Calculated properties

We ran DFT (PBE) on AlTaO4 (P2/c) and found that its total magnetization per formula unit is 0.00 μ_B. We ran r2SCAN+rVV10 on Tl2CuF4 (I4/mmm) (remark: the magnetic order is undecided) and found that its total magnetization per formula unit is 0.00 μ_B. When orthorhombic BaCu2SnS4 (CBTS) (Ama2) is calculated with r2SCAN+rVV10, the total magnetization per formula unit is 0.00 μ_B. We ran DFT (r2SCAN) on rhombohedral Sc3Ir4In (R-3m) and found that its total magnetization per formula unit is 0.00 μ_B. When tetragonal Ti2Cu3 (P4/nmm) is calculated with DFT (PBEsol), the total magnetization per formula unit is 0.31 μ_B. When trigonal Cu2Zn3Ga (P-3m1) is calculated with DFT (r2SCAN), the total magnetization per formula unit is 0.00 μ_B. We ran DFT (LDA) on Fe2InTaO6 (R3) and found that its total magnetization per formula unit is 0.14 μ_B. We ran r2SCAN+rVV10 on trigonal Ni2H (P-3m1) (remark: other calculations of this phase find no net moment) and found that its total magnetization per formula unit is 0.72 μ_B.